Computed values

Calculations on LaRhSi2 [R-3m] with DFT-r2SCAN yield a CIE 1976 lightness of 69, a color coordinate a* of 3, a CIELAB yellow-blue coordinate b* of -2 and a CIELAB chroma of 4.

With DFT-r2SCAN, we obtain for InSn [Cmmm] a CIE 1976 lightness of 94, a color coordinate a* of -1, a CIELAB yellow-blue coordinate b* of -1 and a CIELAB chroma of 2.

With DFT-r2SCAN, we obtain for YRu2Ga3 [Cmcm] a CIE 1976 lightness of 77, a color coordinate a* of 2, a CIELAB yellow-blue coordinate b* of 11 and a CIELAB chroma of 11.

Calculations on MgZn2Ga8 [C2/m] with DFT-r2SCAN yield a CIE 1976 lightness of 95, a color coordinate a* of 0.00, a CIELAB yellow-blue coordinate b* of 0.00 and a CIELAB chroma of 1.

Calculations on Pd4AgAu3 [P2/m] with DFT-r2SCAN yield a CIE 1976 lightness of 82, a color coordinate a* of 0.00, a CIELAB yellow-blue coordinate b* of 5 and a CIELAB chroma of 5.

Calculations on La5Au4Zn [P4/mmm] with DFT-r2SCAN yield a CIE 1976 lightness of 84, a color coordinate a* of -7, a CIELAB yellow-blue coordinate b* of 11 and a CIELAB chroma of 13.

Calculations on YPdSi [Pmmn] with DFT-r2SCAN yield a CIE 1976 lightness of 73, a color coordinate a* of 0.00, a CIELAB yellow-blue coordinate b* of -1 and a CIELAB chroma of 1.

With r2SCAN+rVV10, we obtain for ZnSnSb2 (zinc tin antimonide) [P-4m2] a CIE 1976 lightness of 69, a color coordinate a* of 2, a CIELAB yellow-blue coordinate b* of -6 and a CIELAB chroma of 6.

With DFT-r2SCAN, we obtain for La4InN [Cmcm] a CIE 1976 lightness of 80, a color coordinate a* of 0.00, a CIELAB yellow-blue coordinate b* of 6 and a CIELAB chroma of 6.

Calculations on Sc2RuRh [Fm-3m] with DFT-r2SCAN yield a CIE 1976 lightness of 70, a color coordinate a* of 5, a CIELAB yellow-blue coordinate b* of 5 and a CIELAB chroma of 7.

With DFT-r2SCAN, we obtain for Y2Pd9Sn [P4/mmm] a CIE 1976 lightness of 78, a color coordinate a* of 1, a CIELAB yellow-blue coordinate b* of -2 and a CIELAB chroma of 2.

Calculations on YCu2Ga5 [Immm] with DFT-r2SCAN yield a CIE 1976 lightness of 87, a color coordinate a* of -2, a CIELAB yellow-blue coordinate b* of 1 and a CIELAB chroma of 2.

With DFT-r2SCAN, we obtain for BaPdSi [P213] a CIE 1976 lightness of 77, a color coordinate a* of -4, a CIELAB yellow-blue coordinate b* of 2 and a CIELAB chroma of 5.

Calculations on La2Cu3Ga [Fmmm] with DFT-r2SCAN yield a CIE 1976 lightness of 81, a color coordinate a* of 6, a CIELAB yellow-blue coordinate b* of 14 and a CIELAB chroma of 15.

Calculations on Pt3Sb2S2 [I213] with DFT-r2SCAN yield a CIE 1976 lightness of 76, a color coordinate a* of 0.00, a CIELAB yellow-blue coordinate b* of 8 and a CIELAB chroma of 8.

Calculations on LaAg2Al5 [Immm] with DFT-r2SCAN yield a CIE 1976 lightness of 84, a color coordinate a* of -2, a CIELAB yellow-blue coordinate b* of 1 and a CIELAB chroma of 3.

With DFT-r2SCAN, we obtain for ScIr2Ga [P4/mmm] a CIE 1976 lightness of 76, a color coordinate a* of 1, a CIELAB yellow-blue coordinate b* of 0.00 and a CIELAB chroma of 1.

With DFT-r2SCAN, we obtain for CaB2C2 [P4/mbm] a CIE 1976 lightness of 59, a color coordinate a* of 1, a CIELAB yellow-blue coordinate b* of 5 and a CIELAB chroma of 5.

Calculations on ZrPtGa5 [P4/mmm] with DFT-r2SCAN yield a CIE 1976 lightness of 80, a color coordinate a* of 4, a CIELAB yellow-blue coordinate b* of 1 and a CIELAB chroma of 4.

With r2SCAN+rVV10, we obtain for Sr6Sn2NS [Fm-3m] a CIE 1976 lightness of 65, a color coordinate a* of -5, a CIELAB yellow-blue coordinate b* of 1 and a CIELAB chroma of 5.

Calculations on TbRh2Ge2 [I4/mmm] with DFT-r2SCAN yield a CIE 1976 lightness of 75, a color coordinate a* of 2, a CIELAB yellow-blue coordinate b* of 6 and a CIELAB chroma of 7.

With DFT-r2SCAN, we obtain for LaScCu2Si2 [P-3m1] a CIE 1976 lightness of 75, a color coordinate a* of -4, a CIELAB yellow-blue coordinate b* of 7 and a CIELAB chroma of 8.

With DFT-r2SCAN, we obtain for MgNb2Ru3 [P4/mmm] a CIE 1976 lightness of 80, a color coordinate a* of 0.00, a CIELAB yellow-blue coordinate b* of -1 and a CIELAB chroma of 1.

Calculations on Y2Pd4AuGe3 [P-4m2] with DFT-r2SCAN yield a CIE 1976 lightness of 74, a color coordinate a* of 6, a CIELAB yellow-blue coordinate b* of 4 and a CIELAB chroma of 7.